When AlRhF6 (R-3) is calculated with r2SCAN, the density is 4.555 g/cm³, the mean distance to the nearest neighbour is 1.829 Å, the lattice constant a is 4.850 Å, the lattice constant c is 13.09 Å and the mean distance from the Al site to its 6 nearest neighbours is 1.807 Å.
We ran r2SCAN+rVV10 on glassy Hf-Al-Sr-Ti-O (cation ratio Hf:Al:Sr:Ti = 51:24:16:9) (remark: a learned potential made the glass) and found that its density is 6.853 g/cm³, its Young's modulus is 121.807 GPa, its mean coordination of the cations is 5.955, its mean bond length is 2.138 Å and its formation energy is -3.531 eV/atom.
We ran r2SCAN on Ac5Rh2O12 (C2/m) and found that its density is 8.05 g/cm³, its energy above competing phases is -16 meV/atom, its cohesive energy is 6.02 eV/atom and its states at Fermi level is 0.19 per eV per atom.
When Ta7Ir6Cu (P4/mmm, #123) is calculated with r2SCAN, the density is 18.76 g/cm³, the energy above competing phases is 63 meV/atom, the cohesive energy is 7.84 eV/atom and the states at Fermi level is 0.73 per eV per atom.
When LiCuS (Cmcm, #63) is calculated with r2SCAN, the density is 3.874 g/cm³, the mean distance to the nearest neighbour is 2.417 Å, the lattice constant a is 3.851 Å, the lattice constant b is 6.669 Å, the lattice constant c is 6.845 Å and the mean distance from the Li site to its 2 nearest neighbours is 2.805 Å.
We ran r2SCAN on CoAuO2 (Cmmm) and found that its density is 8.35 g/cm³, its energy above competing phases is 269 meV/atom and its cohesive energy is 4.12 eV/atom.
When amorphous W63Ti19Al18 is calculated with r2SCAN (remark: a learned potential made the glass), the density is 13.260 g/cm³, the mean coordination is 12.64, the mean bond length is 2.865 Å and the formation energy is 0.187 eV/atom.
We ran r2SCAN on KLiSi4N6 (Cm, #8) and found that its density is 3.09 g/cm³ and its cohesive energy is 5.32 eV/atom.
We ran r2SCAN+rVV10 on glassy germanium-silicon-tellurium (17 at.% Ge, 21 at.% Si and 62 at.% Te) (remark: a learned potential made the glass) and found that its density is 4.785 g/cm³, its Young's modulus is 22.183 GPa, its mean coordination is 2.757, its mean bond length is 2.591 Å and its formation energy is 0.036 eV/atom.
When PbAuInO5 (P3m1, #156) is calculated with r2SCAN+rVV10, the density is 9.57 g/cm³, the energy above competing phases is 206 meV/atom, the cohesive energy is 3.84 eV/atom and the states at Fermi level is 0.10 per eV per atom.
We ran r2SCAN+rVV10 on BaCdTe2 (Pnma, #62) and found that its density is 5.70 g/cm³, its energy above competing phases is 42 meV/atom and its cohesive energy is 3.42 eV/atom.
We ran r2SCAN+rVV10 on Ti2Ni3Bi3 (C2/m, #12) and found that its density is 9.66 g/cm³, its energy above competing phases is 60 meV/atom, its cohesive energy is 4.28 eV/atom and its states at Fermi level is 0.55 per eV per atom.